Computed values

| Crystal | Space group | System | Theory | Remark | Result |
|---|---|---|---|---|---|
| cubic diamond (carbon) | - | As–Sn defect pair (AsC–SnC) | HSE | As_C–Sn_C(0) may not be converged | defect magnetic moment μ in the q = 0 state 1 Bohr magnetons |
| MgO | Fm-3m | Sc on Mg's site next to Sc on Mg's site | HSE | - | defect magnetic moment μ in the q = +2 state 0 Bohr magnetons; defect magnetic moment μ in the q = +1 state 1 Bohr magnetons; defect magnetic moment μ in the q = 0 state 2 Bohr magnetons |
| monoclinic hafnium oxide | P2$_{1}$/c | Sc–H defect pair (Sc$_{Hf}$–H$_{i}$) | HSE | - | defect magnetic moment μ in the q = +1 state 1 Bohr magnetons; defect magnetic moment μ in the q = 0 state 0 Bohr magnetons; defect magnetic moment μ in the q = -2 state 0 Bohr magnetons |
| 2H-WSe2 | P63/mmc | P on Se's site next to a vacancy of Se | HSE | - | defect magnetic moment μ in the q = 0 state 1 Bohr magnetons; defect magnetic moment μ in the q = -1 state 0 Bohr magnetons |
| diamond cubic Si | Fd-3m | interstitial C next to interstitial F | HSE | - | defect magnetic moment μ in the q = 0 state 1 Bohr magnetons; defect magnetic moment μ in the q = -1 state 0 Bohr magnetons |
| Cu2O | Pn-3m | Cl on O's site next to Zn on Cu's site | HSE | Cl_O–Zn_Cu(+2) is lower with its parts further apart | defect magnetic moment μ in the q = +2 state 0 Bohr magnetons |
| InGaZnO4 | P2/m | Sn on In's site next to interstitial F, an ordered alloy | HSE | Sn_In–F_i(+1) is lower with its parts further apart; the host may rearrange around Sn_In–F_i(+1); Sn_In–F_i can rearrange into a lower defect | defect magnetic moment μ in the q = +1 state 1 Bohr magnetons |
| α-Al2O3 | R-3c | C on Al's site next to Hf on Al's site | HSE | C_Al–Hf_Al(-2) has rearranged away from the named sites | defect magnetic moment μ in the q = -2 state 0 Bohr magnetons |